Simulation summary

| Compound | Symmetry | Theory | Result |
|---|---|---|---|
| rhombohedral ordered Hg$_{0.2}$Zn$_{0.8}$S$_{0.4}$Se$_{0.6}$ | R3m | SG4 | unit cell volume (hexagonal axes) 668.7 Å³; number of atoms in the cell 30 |
| triclinic BiClF$_8$ | P$\bar{1}$ | r²SCAN+rVV10 | unit cell volume 288.6 Å³; number of atoms in the cell 20 |
| triclinic Li$_4$GeO$_4$ | P$\bar{1}$ | DFT-PBEsol | unit cell volume (18 atoms) 176.6 Å³; volume per atom 9.811 Å³ |
| NaPd3 | I4/mmm | DFT-PBEsol | unit cell volume (Z = 2) 122.9 Å³ |
| hexagonal TaNb$_4$P$_5$ | P$\bar{6}$m2 | PET-OMat-S (machine-learned potential) | unit cell volume 161.5 Å³; number of formula units Z 1; volume per atom 16.15 Å³ |
| orthorhombic Ba$_3$Gd$_2$P$_4$S$_{16}$ | Pbcn | PBE+D3 | unit cell volume (Z = 4) 2437 Å³ |
| monoclinic AgBrCl | P2/m | DFT (LDA) | unit cell volume (6 atoms) 138.7 Å³ |
| orthorhombic GdThRu$_6$B$_4$ | Pmmm | DFT (r2SCAN) | unit cell volume (12 atoms) 160.0 Å³; volume per atom 13.33 Å³ |
| Gd2S3-type Sc$_2$O$_3$ | - | DFT-PBEsol | unit cell volume (Z = 4) 203.8 Å³ |
| cubic CdAlPd$_2$ | Fm$\bar{3}$m | DFT-PBEsol | unit cell volume (16 atoms) 245.8 Å³ |
| trigonal TlSiO$_3$ | P$\bar{3}$1m | SevenNet-0 (machine-learned potential) | unit cell volume (10 atoms) 153.0 Å³ |
| L10 CoPt | - | DFT (r2SCAN) | unit cell volume 26.70 Å³; number of atoms in the cell 2 |
| orthorhombic ordered SiSe$_{1.5}$S$_{0.5}$ | Fmm2 | DFT-PBEsol | unit cell volume 470.1 Å³; number of atoms in the cell 24 |
| cubic NbVMo$_2$ | Fm$\bar{3}$m | DFT-PBEsol | unit cell volume (Z = 4) 242.9 Å³ |
| rhombohedral Na$_2$ReMoO$_6$ | R$\bar{3}$ | MACE-MPA-0 (machine-learned potential) | unit cell volume (hexagonal axes, Z = 3) 361.2 Å³ |
| monoclinic MgCd$_2$Ge$_3$As$_6$ | C2 | hybrid DFT (HSE06) | unit cell volume (Z = 2) 603.1 Å³; volume per atom 25.13 Å³ |